crystal  functional  remark  calculated energy gap including band tails [eV]
amorphous SiO<sub>2</sub>–Sc<sub>2</sub>O<sub>3</sub>–Y<sub>2</sub>O<sub>3</sub>–TiO<sub>2</sub> (70.7 mol% SiO<sub>2</sub>, 11.6 mol% Sc<sub>2</sub>O<sub>3</sub>, 10.4 mol% Y<sub>2</sub>O<sub>3</sub>, 7.3 mol% TiO<sub>2</sub>)  HSE06  a learned potential made the glass  5.107
amorphous Al59Si41 oxynitride with 39% N  HSE06  a learned potential made the glass  3.993
amorphous Si<sub>0.56</sub>La<sub>0.27</sub>Al<sub>0.17</sub>O<sub>1.08</sub>N<sub>0.46</sub>  HSE06  a learned potential made the glass  4.663
a-Si-Sc-Mg-Al-O-N (cation ratio Si:Sc:Mg:Al = 68:14:10:8, N/(N+O) = 0.23)  HSE06  a learned potential made the glass  4.369
amorphous Si<sub>0.85</sub>Y<sub>0.1</sub>Ta<sub>0.05</sub>O<sub>1.41</sub>N<sub>0.38</sub>  HSE06  a learned potential made the glass  4.347
amorphous SiO<sub>2</sub>–Al<sub>2</sub>O<sub>3</sub>–Ta<sub>2</sub>O<sub>5</sub> (78.8 mol% SiO<sub>2</sub>, 17.6 mol% Al<sub>2</sub>O<sub>3</sub>, 3.6 mol% Ta<sub>2</sub>O<sub>5</sub>)  HSE06  a learned potential made the glass  5.552